First-principles data

We ran PBEsol+D3 on NaSrBi (space group F4̄3m, #216) and found that its lowest ω_opt(Γ) (< 0 if imaginary) is 112.8 1/cm.
We ran PBEsol on Na₃MnH₆ (space group R3̄, #148) and found that its lowest ω_opt(Γ) (< 0 if imaginary) is 19.58 1/cm.
We ran r2SCAN+D3(BJ) on platinum dioxide (space group R3̄m, #166) and found that its lowest ω_opt(Γ) (< 0 if imaginary) is 522.8 1/cm.
We ran PBEsol on Y₂CuTe (space group R3m, #160) and found that its lowest ω_opt(Γ) (< 0 if imaginary) is 109.6 1/cm, its basal-plane ρ_e-ph at 300 K is 93.99 uOhm cm, its phonon-limited resistivity along the c axis at 300 K is 83.72 uOhm cm, its electron-phonon coupling strength λ is 0.650 and its electron MFP at 300 K is 2.421 nm.
We ran PET-OMAD-S (machine-learned potential) on WTi₂Al (space group P4₂/mmc, #131) and found that its lowest ω_opt(Γ) (< 0 if imaginary) is 109.5 1/cm.
When Li5AgCu4 (space group Cmmm) (-0.75% uniaxial strain along [100]) is calculated with PBEsol, the lowest ω_opt(Γ) (< 0 if imaginary) is 59.01 1/cm.
We ran HSE06 on PtPd₂ (space group Cmcm, #63) and found that its lowest ω_opt(Γ) (< 0 if imaginary) is 105.4 1/cm.
When ZrNbAl₄ (space group F4̄3m, #216) is calculated with PET-OMat-S (machine-learned potential), the lowest ω_opt(Γ) (< 0 if imaginary) is 137.1 1/cm.
When HfRu₂Cd (space group P4/mmm, #123) is calculated with HSE06, the lowest ω_opt(Γ) (< 0 if imaginary) is 90.43 1/cm.
We ran r²SCAN on B20 PtAl (space group P213) (+0.8% biaxial strain in the (111) plane) and found that its lowest ω_opt(Γ) (< 0 if imaginary) is 95.40 1/cm.
When Ca₂ZnGa (space group Fm3̄m, #225) (on the lattice of Ca2AuGa) is calculated with r²SCAN, the lowest ω_opt(Γ) (< 0 if imaginary) is 75.78 1/cm.
When LiLa₂C₃O₉F (space group P6̄m2, #187) is calculated with PBEsol, the lowest ω_opt(Γ) (< 0 if imaginary) is -35.80 1/cm, the mean high-frequency relative permittivity is 3.254, the long-wavelength index of refraction (isotropic average) is 1.804 and the signed birefringence (n_ε − n_ω) is -0.188.